Computed values

Formula & Space group & Method & E_above_hull [meV/atom] & E_coh [eV per atom] & Mass per unit volume [g cm⁻³] & Heat of formation with spin-orbit effects included [eV per atom] \\
\hline
Cs3K2NpO6 & C2/m, No. 12 & r2SCAN & 7 & 4.27 & 5.34 & -2.211 \\